Computed values

| Crystal | Space group | Functional | Remark | Magnetic moment [μB per formula unit] |
|---|---|---|---|---|
| trigonal LiMoP2O8 | P3, trigonal | WC | another spin order may be lower | 1.00 |
| tetragonal CeFe2P2 | I4/mmm, tetragonal | r2SCAN | - | 0.29 |
| Ca3Fe2O5Br2 | Imm2 | r²SCAN+rVV10 | - | 0.00 |
| orthorhombic NiPt2Cu | Pmmm, orthorhombic | rev-vdW-DF2+SOC | another spin order may be lower | 1.14 |
| L12 Fe3Au | - | r2SCAN | - | 8.78 |
| orthorhombic La2Ni2I | Ama2, orthorhombic | r2SCAN | - | 0.00 |
| cubic ZnBe3Te4 | P-43m, cubic | r2SCAN | - | 0.00 |
| Cs2LiFe(CN)6 | Fm-3m | r2SCAN | - | 1.00 |